Simulation summary

## C6H16O4P2 (No. 2), at 2 GPa
rVV10 results
me*: 1.02 m_e

## C18H14O2Se2 (No. 2), under biaxial strain of +1.5% in the (010) plane
rVV10 results
remark: doubtful
me*: 1.26 m_e

## LiK2BO3 (No. 5), for T = 300 K
r2SCAN results
frequency at 50% cumulative lattice thermal conductivity: 55 cm^-1
frequency at 90% cumulative lattice thermal conductivity: 178 cm^-1

## RhBaO2 (No. 63)
HSE06 results
calculated electronic band gap: 0.0 eV

## Pt2RhMg2 (105) surface (No. 139)
PBEsol results
surface energy: 1.5 J/m²

## Ga3Rh4MgY2 (No. 115)
r2SCAN results
Re(ε) at 633 nm: -3.3
absorptive part ε2 of the complex permittivity for 633 nm light: 19

## CsEu2Cl5 (I4/mcm)
r2SCAN+U results
mean Eu spin magnetic moment including the spin polarization it induces: 6.97 Bohr magnetons

## Pd3MgCs2F12 (No. 166)
r2SCAN results
mean atomic volume: 17 Å³/atom

## ScZr4Te8 (R-3m)
r2SCAN+rVV10 results
mean atomic volume: 29 Å³/atom

## SrClBr (No. 166), under biaxial strain of -1% in the (11-20) plane
LDA results
strain energy: 1.066 meV per atom
avg. in-plane stress (+ = tension): -0.557 GPa

## In4Co2Mn (No. 123)
r2SCAN results
volumetric mass density: 8.24 g/cm³
cohesive energy Ec: 3.13 eV/atom
density of states at the Fermi energy: 0.25 per eV per atom

## YSe in contact with AlN(10-10)
r2SCAN results
specific interface energy γi: 1.49 J/m²

## HfTiTe4 (P2/m), at 4.5 GPa
rVV10 results
lowest ω_opt(Γ) (< 0 if imaginary): 78.03 cm^-1

## SnCd2SiAs4 (No. 121)
PBEsol+D3(BJ) results
calculated electronic band gap: 0.0 eV

## PbMgF6 (R-3), electrons
HSE06 with spin–orbit coupling results
thermoelectric power at 600 K and a carrier density of 1e+18 cm⁻³: -559 μV/K
thermoelectric power at 600 K and a carrier density of 1e+19 cm⁻³: -362 μV/K
thermoelectric power at 600 K and a carrier density of 1e+20 cm⁻³: -177 μV/K
thermoelectric power at 600 K and a carrier density of 1e+21 cm⁻³: -52 μV/K

## K2TlInBr4 (P2/m)
HSE06 results
calculated electronic band gap: 3.6 eV

## amorphous N42W41Si17
r2SCAN results
remark: a learned potential made the glass; not converged
Seebeck coefficient at 300 K: -1.3 μV/K

## MgMnMo2O8 (P-1), 2 + 2 superlattice
r2SCAN results
remark: not the ground state
volumetric mass density: 5.001 g/cm³
average nearest-neighbor distance: 1.865 Å
cell parameter a: 4.716 Å
length of lattice vector b: 5.711 Å
lattice constant c: 9.844 Å
Mg–neighbour distance averaged over the 6 closest atoms: 2.097 Å

## Rh9La2Sr (No. 166), V_Rh^{0} center (site 3 of 3), 36-atom cell, μi = μi(pure element)
HSE06 results
remark: doubtful: it includes the strain energy of another functional's geometry
energy of formation: 1.8 eV

## C6O3N6 (P21)
r2SCAN+rVV10 results
number of electrons in occupied 2p states per C atom: 2.1
centre of gravity of the occupied C 2p states with respect to the top of the valence band: -4.91 eV
number of electrons in occupied 2p states per O atom: 3.9
centre of gravity of the occupied O 2p states with respect to the top of the valence band: -4.72 eV
number of electrons in occupied 2p states per N atom: 3.1
centre of gravity of the occupied N 2p states with respect to the top of the valence band: -3.52 eV

## TlTmTe2 (R-3m)
HSE06+D3 results
remark: 4f moments left out
magnetic moment: 0.0 Bohr magnetons per atom

## NiPtTeO6 (P42nm)
r2SCAN+U results
Vzz at the Ni nucleus: -0.89 ×10²¹ V/m²
EFG asymmetry parameter η at the Ni site: 0.20
magnitude of the Ni quadrupole coupling constant: 3.50 MHz
highest NQR transition frequency for Ni: 1.76 MHz
Vzz at the Te nucleus: -2.62 ×10²¹ V/m²
EFG asymmetry parameter η at the Te site: 0.84

## CrN (I4/mmm), -3% uniaxial strain along [100]
LDA results
calculated electronic band gap: 0.0 eV

## CuRh9W2 (No. 123)
r2SCAN results
ρ × λ (worst axis): 16.1 ×10⁻¹⁶ Ω m²